DFT results

According to r2SCAN meta-GGA, Ca2Rh3Zn [R-3m] has a G of 43.6 GPa, a Young's modulus E of 116 GPa, a ν of 0.33, a mass density of 7.13 g cm⁻³, a B of 115 GPa and a universal elastic anisotropy index of 0.41.